| compound | symmetry | case | method | remark | result |
|---|---|---|---|---|---|
| Zn2N | No. 58 | - | DFT (r2SCAN) | - | lowest optical phonon at the zone centre (negative if imaginary) 76.74 cm⁻¹ |
| AsOF | No. 33 | under uniaxial strain of +3% in the [001] direction, other dimensions fixed | rVV10 | doubtful: it relaxed to a cell whose proportions differ from the given one's by over 8% | lowest optical phonon at the zone centre (negative if imaginary) 54.34 cm⁻¹ |
| InGa4P3Sb2 | No. 160 | - | DFT-PBEsol | - | lowest optical phonon at the zone centre (negative if imaginary) 36.12 cm⁻¹ |
| K2Bi2O2SSe | No. 99 | - | rVV10 | - | lowest optical phonon at the zone centre (negative if imaginary) -50.14 cm⁻¹ |
| Pb3CdS2Se2 | No. 160 | uniaxial [11-20] strain of -4.5% | DFT-PBEsol | - | lowest optical phonon at the zone centre (negative if imaginary) 39.34 cm⁻¹ |
| Mg3CdO4 | No. 65 | - | DFT-PBEsol | - | lowest optical phonon at the zone centre (negative if imaginary) 150.2 cm⁻¹; mean electronic relative permittivity 3.862; mean lattice thermal conductivity at 300 K 8.354 W/(m K); mean lattice thermal conductivity at 300 K with a single isotope of each element 8.566 W/(m K); long-wavelength refractive index (mean over directions) 1.965 |
| Mg2NiAg | No. 225 | - | EAM (force field) | - | lowest optical phonon at the zone centre (negative if imaginary) 117.6 cm⁻¹ |
| TiSnTe4 | P3m1 | - | r²SCAN+rVV10 | - | lowest optical phonon at the zone centre (negative if imaginary) 17.05 cm⁻¹ |